Computed values

We ran HSE06 on Rb2InBiBr4Cl2 (P1) and found that its unit cell volume is 395.9 Å³ and its number of atoms in the cell is 10.

When AlCu8 (I4/mmm) is calculated with r2SCAN, the unit cell volume (Z = 2) is 211.0 Å³.